DFT results

When La4BiSbO4 [Cmmm] is calculated with HISS, the unit-cell volume (Z = 2) is 464.0 Å³.
We ran r²SCAN+rVV10 on Ti4CO2 [R-3m] and found that its unit-cell volume (hexagonal axes) is 229.9 Å³ and its number of atoms in the cell is 21.
When LiAg3 [I4/mmm] is calculated with PBEsol, the unit-cell volume is 128.3 Å³ and the number of atoms in the cell is 8.
We ran PBEsol on MnAs [P63/mmc] and found that its unit-cell volume is 59.21 Å³ and its number of formula units Z is 2.
When AlAsO4 [Cmmm] is calculated with OFR2, the unit-cell volume (12 atoms) is 108.8 Å³ and the volume per atom is 9.069 Å³.
We ran BEEF-vdW on NpPt2Ge2 [I4/mmm] (remark: not the ground state) and found that its unit-cell volume is 193.1 Å³ and its number of atoms in the cell is 10.
When TiNbS [P4/nmm] is calculated with vdW-DF3-opt2, the unit-cell volume is 97.97 Å³ and the number of formula units Z is 2.
We ran HSE06 on Zn5S2SeTe2 [C2/m] and found that its unit-cell volume is 408.3 Å³ and its number of atoms in the cell is 20.
We ran r²SCAN+SOC on BaCdAg2Zn [F222] and found that its unit-cell volume (20 atoms) is 501.2 Å³ and its volume per atom is 25.06 Å³.
When SnSe2 [P42/mnm] is calculated with PBEsol, the unit-cell volume is 164.5 Å³ and the number of atoms in the cell is 6.
When IrCuO3 [C2/m] is calculated with PBEsol, the unit-cell volume (Z = 4) is 224.2 Å³ and the volume per atom is 11.21 Å³.
We ran r2SCAN on KLaHf2O6 [R32] and found that its unit-cell volume (hexagonal axes, Z = 3) is 411.0 Å³.
When InRh2NiC [P4/mmm] is calculated with r2SCAN, the unit-cell volume is 64.49 Å³, the number of formula units Z is 1 and the volume per atom is 12.90 Å³.
When TaGe [F-43m] is calculated with PBEsol, the unit-cell volume is 196.6 Å³, the number of formula units Z is 4 and the volume per atom is 24.58 Å³.
When PbSn4Te5 [I4/mmm] is calculated with PBEsol, the unit-cell volume is 632.2 Å³, the number of formula units Z is 2 and the volume per atom is 31.61 Å³.
We ran LDA on LiPtNiGa [F-43m] and found that its unit-cell volume is 191.8 Å³ and its number of atoms in the cell is 16.
We ran HSE06 on K2AgAuSeS [Cm] and found that its unit-cell volume (Z = 4) is 648.5 Å³.
When RhCu3 [Pm-3m] is calculated with r2SCAN, the unit-cell volume (Z = 1) is 48.52 Å³.
When Sc3Rh [Pnma] is calculated with r²SCAN+D3(BJ), the unit-cell volume (Z = 4) is 334.0 Å³.
We ran PBEsol on Ca2NiN2 [I4/mmm] (remark: doubtful: it relaxed to a cell whose proportions differ from the given one's by over 8%) and found that its unit-cell volume is 149.2 Å³ and its number of formula units Z is 2.
We ran MS1 on NaCl-type MgSe and found that its unit-cell volume is 164.5 Å³, its number of formula units Z is 4 and its volume per atom is 20.56 Å³.
We ran r2SCAN on NaMg2V3O10 [P-1] and found that its unit-cell volume (32 atoms) is 401.0 Å³.
When Pd11Ag24As [Cm] is calculated with r2SCAN, the unit-cell volume (Z = 2) is 1187 Å³.
When Li2CaI4 [Cmmm] is calculated with PBEsol, the unit-cell volume (Z = 2) is 440.8 Å³ and the volume per atom is 31.49 Å³.